[PET-OMAD-S+D3(BJ) (machine-learned potential)] Au₂GaAlSe₄ (space group I4̄2m, tetragonal): volume of the conventional unit cell (16 atoms) = 374.1 Å³
[r²SCAN] In₃GaAl₂Sb₆ (space group Cm, monoclinic): unit cell volume (Z = 2) = 769.7 Å³
[PET-OMAD-S (machine-learned potential)] TaZnRhAl (space group F4̄3m, cubic): cell volume (16 atoms) = 237.1 Å³, volume per atom = 14.82 Å³
[GGA-PBEsol] NaCl-type ZnTe: unit-cell volume = 181.4 Å³, number of formula units Z = 4
[GGA-PBEsol] MgAu₂Bi (space group P4/mmm, tetragonal): unit cell volume (4 atoms) = 81.27 Å³, volume per atom = 20.32 Å³
[MACE-MPA-0 (machine-learned potential)] Y₄Ag₄Se₃STe₄ (space group Cm, monoclinic): unit cell volume = 876.3 Å³, number of formula units Z = 2, volume per atom = 27.38 Å³
[GFN1-xTB (tight binding)] rock-salt InP: unit cell volume = 160.6 Å³, number of atoms in the cell = 8
[GGA-PBEsol] Zn7S6Se (space group Imm2): conventional cell volume (Z = 2) = 550.5 Å³
[r²SCAN] HfTi2Sn (space group P4/mmm): volume of the conventional unit cell = 76.96 Å³, number of atoms in the cell = 4, volume per atom = 19.24 Å³
[GGA-PBEsol] Ba₂SrB₂O₆ (space group R3̄m, rhombohedral): unit cell volume (hexagonal axes) = 485.9 Å³, number of atoms in the cell = 33
[GGA-PBEsol] CsIBr₆ (space group C2/m, monoclinic): unit-cell volume = 619.8 Å³, number of formula units Z = 2
[PET-OMAD-S (machine-learned potential)] CaMgSi₂Ge (space group Pm, monoclinic): volume of the unit cell = 228.5 Å³, number of formula units Z = 2, volume per atom = 22.85 Å³